{"formula": "FeCo4PdPt5Cu", "sg": "Pm", "xc": "EAM (force field)", "atomic volume [Å3/atom]": 13}
{"formula": "ErMn7O12", "sg": "Im-3", "xc": "r2SCAN+U", "atomic volume [Å3/atom]": 10}
{"formula": "CdAl4O7", "sg": "C2/c", "xc": "DFT-r2SCAN", "energy above the hull (EAH) [meV/atom]": 20, "atomization energy per atom [eV per atom]": 5.89, "theoretical density [g cm⁻³]": 3.78}
{"formula": "Ge4Rh4Sr3", "sg": "Immm", "xc": "DFT-r2SCAN", "bare Drude plasma energy [eV]": 3.12, "lowest bare plasma energy over all polarisations [eV]": 1.94, "lowest-energy plasmon [eV]": 13.86, "−ε1/ε2 at 633 nm": 0.17, "total solar absorptance of an opaque surface [%]": 44, "luminous transmittance of a 10 nm thick film [%]": 31}
{"formula": "AgPd2", "sg": "C2/m", "xc": "DFT-r2SCAN", "NN Ag–Ag separation [Å]": 2.77, "NN Pd–Pd separation [Å]": 2.77}
{"formula": "IrRhSiZn", "sg": "F-43m", "xc": "DFT-r2SCAN", "formation energy per atom [eV per atom]": -0.6}
{"formula": "LaOF (001) on top of TiN (100)", "xc": "r2SCAN+rVV10", "remark": "an idealized interface; this method failed its lab check", "inverse interfacial capacitance density at fixed ionic positions [m²/F]": -0.7, "excess equivalent oxide thickness Δteq at fixed ionic positions [Å]": -0.2}
{"formula": "Cu3PS2Se2", "sg": "Pmn2_1", "xc": "r2SCAN + spin-orbit coupling", "remark": "The undoped crystal's own electrons and holes change the coefficient by 10 μV/K or more up to 10¹⁹ per cm³ at 900 K, and the second set's often at heavier doping and lower temperature too. Those values hang on the gap, and on giving electrons and holes the same relaxation time. r2SCAN usually makes a gap too narrow. HSE06 gives these bands a gap of 1.56 eV", "intrinsic carrier concentration ni at T = 600 K [cm^-3]": 3.9e+16, "intrinsic carrier concentration ni at T = 900 K [cm^-3]": 1.4e+18}
{"formula": "Nb5Pd4Pt", "sg": "P4/mmm", "xc": "DFT-r2SCAN", "optical absorption per unit volume of a small spherical particle in water between 400 and 700 nm [μm²/μm³]": 15, "optical absorption per unit volume of a small spherical particle in water between 700 and 1350 nm [μm²/μm³]": 3.7}
{"formula": "Pt2Ge3 (100) on top of HgIn (10-14)", "xc": "r2SCAN+rVV10", "minimum interfacial distance [Å]": 2.70, "contact potential difference Φ(Pt2Ge3) − Φ(HgIn) [eV]": 0.441}
{"formula": "Sb4SnTe7", "sg": "P-3m1", "xc": "the study of doping limits (r2SCAN+rVV10, against HSE06's band edges)", "n-type Fermi-level pinning position below the conduction band edge [eV]": 0.396, "Fermi-level limit for hole doping, measured upward from the top of the valence band [eV]": -0.24}
{"formula": "AlInP2S8", "sg": "P222", "xc": "DFT-HSE06", "calculated direct gap Eg^dir [eV]": 3.61, "calculated band gap with SOC [eV]": 3.61}
{"formula": "Cu6Ga6Mg", "sg": "Immm", "xc": "DFT-r2SCAN", "imaginary dielectric function ε2 (interband only) at 3 eV": 13, "imaginary dielectric function ε2 (interband only) at 5 eV": 5.9}
{"formula": "Zr6NiGa2", "sg": "P-62m", "case": "at 4 GPa", "xc": "DFT-PBEsol", "frequency of the lowest Γ-point optical mode (negative values denote imaginary frequencies) [cm-1]": 108.4}
{"formula": "MnRhTe", "sg": "F-43m", "xc": "DFT-r2SCAN", "elastic tensor component C11 [GPa]": 147, "elastic tensor component C12 [GPa]": 98.7, "elastic tensor component C44 [GPa]": 34.7}
{"formula": "N2NbZr", "sg": "Pbcm", "xc": "DFT-r2SCAN", "atomic volume [Å3/atom]": 11}
{"formula": "AsBaFZn", "sg": "P4/nmm", "case": "O-on-As substitution, growth conditions giving the lowest defect formation energy", "xc": "r2SCAN with HSE06 band edges", "defect formation energy with EF halfway between the VBM and CBM [eV]": 1.53}
{"formula": "Ca3HfZr2N6", "sg": "C2/m", "case": "Ca vacancy, site 2a at 0 0 0", "xc": "r2SCAN with HSE06 band edges", "remark": "further charges may be stable", "E(+2/−2) - E_VBM [eV]": 0.10, "E_CBM - E(+2/−2) [eV]": 1.31}
{"formula": "AuInTi4", "sg": "Cmmm", "xc": "DFT-r2SCAN", "worst-axis ρ0λ [×10⁻¹⁶ Ω m²]": 20.5}
{"formula": "laitakarite (Bi4Se3)", "xc": "HSE06 + spin-orbit coupling", "Seebeck coefficient at zero doping and 300 K with 1/τ(E) ∝ DOS(E) [μV K⁻¹]": 11, "Seebeck coefficient at zero doping and 600 K with 1/τ(E) ∝ DOS(E) [μV K⁻¹]": 16}
{"formula": "Al2O5Rh", "sg": "P2_1/c", "xc": "DFT-r2SCAN", "remark": "the magnetic order is undecided", "max. atomic moment [μB]": 0.42, "saturation magnetization [T]": 0.16, "absolute DOS spin polarization at EF [%]": 91, "energy of the lowest non-ferromagnetic order relative to the ferromagnetic state [meV per magnetic atom]": -0.2}
{"formula": "Pd2SnTm", "sg": "Fm-3m", "case": "(110) slab", "xc": "r2SCAN+rVV10", "surface energy per unit area [J/m^2]": 1.4}
{"formula": "CsTbSiS4", "sg": "P212121", "case": "at 600 K", "xc": "r2SCAN+rVV10", "κ-weighted median phonon group velocity for transport along the least conductive direction [km s⁻¹]": 1.1, "τ_median of heat carriers along the axis of smallest κ [ps]": 6.8}
{"formula": "Cs2AuBi", "sg": "Cmcm", "xc": "DFT-HSE06", "calculated bandgap [eV]": 0.9}
{"formula": "CuIn3Ni2", "sg": "P-3m1", "xc": "DFT-r2SCAN", "electronic DOS in a window of about ±0.2 eV centered on the Fermi energy [states/eV per atom]": 0.303}
{"formula": "InS", "sg": "I4/mmm", "case": "n-type conduction", "xc": "HSE06 + spin-orbit coupling", "largest ratio of power factor to scattering time at 300 K [×10¹⁰ W/(m K² s)]": 9.7, "largest ratio of power factor to scattering time at 600 K [×10¹⁰ W/(m K² s)]": 30, "largest ratio of power factor to scattering time at 900 K [×10¹⁰ W/(m K² s)]": 53}
{"formula": "NiRhZn", "sg": "P-3m1", "xc": "r2SCAN + spin-orbit coupling", "spin part of the magnetisation [T]": 0.33}
{"formula": "Mg8Pt6Sb", "sg": "R-3", "xc": "DFT-r2SCAN", "atomic volume [Å3/atom]": 19}
{"formula": "Mg5Rh6Sc", "sg": "Cmmm", "xc": "DFT-r2SCAN", "atomic volume [Å3/atom]": 15}
{"formula": "HgCdSeS", "sg": "Cc", "case": "(010) surface", "xc": "DFT-r2SCAN", "surface ionization energy [eV]": 5.9}
{"formula": "GaNTi3", "sg": "Cmcm", "xc": "DFT-r2SCAN", "formation energy per atom [eV per atom]": -1.2}
{"formula": "C18H12CuN6S4", "sg": "P-1", "xc": "r2SCAN+rVV10 shifted to the HSE06 gap", "index of refraction at 589 nm along a principal axis tilted 35° from a": 1.64, "refractive index for 589 nm light polarised at an angle of 55° to the b-axis": 1.99, "refractive index (589 nm, 19° from c)": 2.33}